Simulation summary

Within DFT-r2SCAN, La3BiO4Se3 (space group Amm2) is found to have a volume of 20.8 Å^3/atom.

Within r²SCAN+U+rVV10, MgFe$_{2}$I$_{8}$ (space group C2/m, No. 12) is found to have a mean atoms-in-molecules (AIM) charge on Mg of 1.68 e, a mean atoms-in-molecules (AIM) charge on Fe of 1.14 e and a mean atoms-in-molecules (AIM) charge on I of -0.49 e.

Within r²SCAN+rVV10, P6$_{3}$/mmc V$_{2}$AlC(0001) on a Cm ScAl$_{3}$N$_{4}$(010) [wurtzite (11-20)] substrate is found to have a minimum interfacial distance of 2.13 Å and an interface dipole of 2.58 eV.

Tl5BiTe4 (space group C2/m) was studied in DFT-HSE06, where its volume equals 37.0 Å^3/atom.

Within r²SCAN+rVV10, RbInO (space group C2/m) is found to have a d$_{NN}$(In–O) of 2.21 Å and a d$_{NN}$(Rb–O) of 2.87 Å.

MgLaCu$_{2}$ (space group Fm$\bar{3}$m, No. 225) (biaxial ε$_{∥}$ = +1.2%, (111) plane) was studied in DFT-r2SCAN, where its density of states within about 0.2 eV of the Fermi energy equals 0.737 states/eV per atom, its avg. Fermi velocity v$_{F}$ equals 4.283 10⁵ m/s and its average in-plane stress (tensile positive) equals 0.306 GPa.

Within DFT-r2SCAN, Mn$_{4}$CrS$_{8}$ (space group R$\bar{3}$m, No. 166) is found to have a maximum ρλ over the transport axes of 38.2 ×10⁻¹⁶ Ω m² and a spin polarization P of the electric current of 94 %.

NiGe (space group P2$_{1}$3, No. 198) (lattice fixed to that of NiSi) was studied in DFT-HSE06, where its lowest Γ-point phonon frequency excluding acoustic modes (imaginary reported as negative) equals 104.0 cm⁻¹.

Within DFT-HSE06, Cr$_{3}$Ga (space group Pm$\bar{3}$n, No. 223) is found to have a computed VBM–CBM gap of 0.00 eV.

Within r²SCAN and r²SCAN+rVV10, Sr$_{2}$ZnSbAs (space group Cmc2$_{1}$, No. 36) (remark: signs depend on the cell's orientation) is found to have an electronic contribution to the Pockels coefficient r$_{51}$ of -1.22 pm/V, an electronic contribution to the Pockels coefficient r$_{23}$ of 0.09 pm/V, an electronic contribution to the Pockels coefficient r$_{13}$ of -1.03 pm/V, an electronic contribution to the Pockels coefficient r$_{33}$ of 0.19 pm/V and an electronic contribution to the Pockels coefficient r$_{42}$ of 0.09 pm/V.

Fe2Al (space group C2/m) was studied in DFT-r2SCAN, where its partial DOS of Fe 3d states at E$_{F}$ per eV and Fe atom equals 0.54 and its partial DOS of Al 3p states at E$_{F}$ per eV and Al atom equals 0.19.

LaSc3O6 (space group R3) was studied in DFT-HSE06 (remark: doubtful: it includes the strain energy of another functional's geometry), where its formation enthalpy equals -3.66 eV per atom.

Within DFT-r2SCAN, Co$_{4}$Ni$_{7}$PtH (space group P4/mmm, No. 123) is found to have an elastic shear modulus of 100 GPa and a Young's modulus of 261 GPa.

Within DFT-r2SCAN, CeP7 (space group P21/c) is found to have a formation enthalpy of -0.49 eV per atom.

Within DFT-r2SCAN, Na$_{14}$Cd$_{2}$O$_{9}$ (space group P$\bar{3}$, No. 147) is found to have a hole effective mass in the ab plane of 25 mₑ and a m*$_{h}$,∥c of 34 mₑ.

a GaGeTe/phosphorene van der Waals heterostructure was studied in r²SCAN+rVV10, where its interface binding energy equals 16.02 meV Å⁻², its interlayer spacing equals 3.661 Å and its interface dipole equals -0.147 eV.

DyRh3Si2 (space group P6/mmm) was studied in DFT-r2SCAN, where its ε$_{2}$^inter(3 eV) equals 8.9 and its ε$_{2}$^inter(5 eV) equals 6.9.

Within PET-OMat-S (machine-learned potential), TiRhCoGa (space group F-43m) is found to have a K$_{0}$ of 183 GPa.

Within HSE06 + SOC, AgGaSnTe$_{4}$ (space group I$\bar{4}$, No. 82) is found to have an intrinsic electrical conductivity divided by the relaxation time at 600 K of 0.00021 ×10¹⁸ per Ω m s and an intrinsic electrical conductivity divided by the relaxation time at 900 K of 0.0095 ×10¹⁸ per Ω m s.

Within the study of doping limits (r²SCAN, against HSE06's band edges), K$_{2}$Cu$_{2}$TiS$_{4}$ (space group P4$_{2}$/mcm, No. 132) is found to have an upper limit of the Fermi level under n-type doping, measured down from the CBM of 0.52 eV.

Cl in an interstitial position in amorphous W$_{0.25}$O$_{0.75}$ (site average) was studied in DFT-HSE06 (remark: this method missed its lab check; a learned potential made the glass; often inside a band), where its vertical level position in the gap measured from E$_{V}$, charge change 0 to -1 equals 3.59 eV and its vertical trap depth below the conduction band edge for q = 0 → -1 equals 0.17 eV.

H in an interstitial position in Cu$_{2}$SiSe$_{3}$ (space group Cc, No. 9) was studied in r²SCAN with HSE06 band edges, where its transition level (+/-) above E$_{v}$ equals 0.43 eV and its transition level (+/-) below E$_{c}$ equals 0.96 eV.

ScTi$_{4}$N$_{5}$ (space group Immm, No. 71) was studied in DFT-r2SCAN, where its K$_{0}$ equals 277 GPa.

Within r²SCAN+U, NiAg<sub>2</sub>PO<sub>4</sub> (space group Pmn2<sub>1</sub>) is found to have a volume of 13.1 Å^3/atom.